Simulation summary

1. NiCo$_7$ (space group P$\bar{6}$m2): r2SCAN meta-GGA conventional cell volume (8 atoms) 84.96 Å³
2. zinc-blende BeS: HSE06 hybrid DFT conventional cell volume 114.4 Å³, number of formula units Z 4
3. SnMg$_2$SiP$_4$ (space group I$\bar{4}$): r2SCAN meta-GGA conventional cell volume 365.3 Å³, number of formula units Z 2
4. ZnRbP (space group P4/nmm): optPBE-vdW conventional cell volume (Z = 2) 149.5 Å³
5. HgMgTe$_2$ (space group Pmn2$_1$): HSE06 hybrid DFT conventional cell volume 276.2 Å³, number of formula units Z 2, volume per atom 34.53 Å³
6. Al$_3$B$_2$P$_3$As$_2$ (space group R3m): HSE06 hybrid DFT conventional cell volume (hexagonal axes, 30 atoms) 531.3 Å³
7. AlZnPtSr (space group R3m): r2SCAN meta-GGA conventional cell volume (hexagonal axes) 273.4 Å³, number of atoms in the cell 12
8. PbAuNd (space group P6$_3$mc): SevenNet-0 (machine-learned potential) conventional cell volume 162.5 Å³, number of formula units Z 2, volume per atom 27.09 Å³
9. InCoNi (space group P3m1): SevenNet-0 (machine-learned potential) conventional cell volume (Z = 2) 83.68 Å³
10. CoRu$_3$NbTa$_3$ (space group Amm2): DFT (PBEsol) conventional cell volume (16 atoms) 241.7 Å³
11. Nb3Ru2Al7 (space group Fmmm): DFT (PBEsol) conventional cell volume 733.9 Å³, number of formula units Z 4
12. InNi$_2$Ge (space group P2$_1$/m): r2SCAN meta-GGA conventional cell volume 121.3 Å³, number of atoms in the cell 8